DFT results

Pd$_{2}$YLa (#123), on the lattice of LaYAg2 / PBEsol+DMFT / coefficient of the T-linear term in the electronic heat capacity: 7.420 mJ/(mol K²)
VSiO$_{2}$ (#166) / PBEsol+DMFT / coefficient of the T-linear term in the electronic heat capacity: 11.192 mJ/(mol K²)